r²SCAN predicts that NiPd2Zn (I4/mmm, No. 139) has an energy of formation of -0.3 eV/atom.

LDA gives AgCu7 (I4/mmm) (remark: doubtful: it includes the strain energy of another functional's geometry) an energy of formation of 0.0 eV/atom.

LDA gives Sc4As3Se (Pm-3m, No. 221) an energy of formation of -1.6 eV/atom.

r²SCAN gives Sc7Cu2Te2 (Imm2, No. 44) an energy of formation of -0.6 eV/atom.